Simulation summary

Formula; Space group; Theory; Real part of the dielectric function at 633 nm; Imaginary part of the dielectric constant at a wavelength of 633 nm
InRuPa; C2/m, No. 12; r2SCAN meta-GGA; 3.6; 19
La8P3OSe4; R-3m, No. 166; r2SCAN+rVV10; 2.4; 1.5
palladium triphosphide; Im-3, No. 204; r2SCAN meta-GGA; 16; 21
AgPtZrMg; F-43m, No. 216; r2SCAN meta-GGA; -1.2; 15
GaRhNiZr; I-4m2, No. 119; r2SCAN meta-GGA; 13; 27
Rh4Y3As4; Immm, No. 71; r2SCAN meta-GGA; 7.6; 17
Sn3Zn6Ba2; P-62m, No. 189; r2SCAN meta-GGA; 14; 27
AlPt2Sr2Li; Ibam, No. 72; r2SCAN meta-GGA; -7.6; 15
La2Pd6AlB; R-3m; r2SCAN meta-GGA; 2.8; 15
Pd5La2Ge; I4mm, No. 107; r2SCAN meta-GGA; 1.5; 18
AuSrBaGe2Si; Fmmm, No. 69; r2SCAN meta-GGA; 8.4; 18
PdMg11Ca; C2/m, No. 12; r2SCAN meta-GGA; -20; 14
Ga5Y3; Cmcm, No. 63; r2SCAN meta-GGA; -0.41; 16
HfZr4Ru5; P4/mmm; r2SCAN meta-GGA; 5.0; 24
Sc3AgAu2; P-3m1; r2SCAN meta-GGA; -2.7; 5.9
Ba2GeSe; Cmcm, No. 63; r2SCAN+rVV10; 7.6; 4.9
ZnNi2Ba2; Immm, No. 71; r2SCAN meta-GGA; -2.4; 13
AuCu7Pd4; P-3m1, No. 164; r2SCAN meta-GGA; -10; 15
Nb4Ir5Al; P4/mmm; r2SCAN meta-GGA; 13; 22
AgSr2Ge2; C2/m, No. 12; r2SCAN meta-GGA; 7.1; 11
Pd3SrTe; I4mm, No. 107; r2SCAN meta-GGA; 2.6; 14
MnSc2Si; Amm2, No. 38; r2SCAN meta-GGA; 0.37; 21
SbP5; P21/m, No. 11; r2SCAN meta-GGA; 19; 20
Bi3Zn2Sr2; Cmcm, No. 63; r2SCAN+rVV10; 4.4; 20
Au2Mg2LaGe2; R-3m, No. 166; r2SCAN meta-GGA; 7.5; 19
Ga5In; P4/mmm, No. 123; r2SCAN meta-GGA; -58; 18
SnZrAu2; I4/mmm, No. 139; r2SCAN meta-GGA; 0.67; 28
ZnW4Ta5; P4/mmm, No. 123; r2SCAN meta-GGA; -0.15; 23
Sc4AsSe3; I4/mmm; r2SCAN meta-GGA; 0.29; 2.4
bismuth; Cmcm, No. 63; r2SCAN+rVV10; -18; 12
ZnCu5Ge; C2/c, No. 15; r2SCAN meta-GGA; -11; 13
Au2SrAs4; Fddd, No. 70; r2SCAN+rVV10; 19; 9.7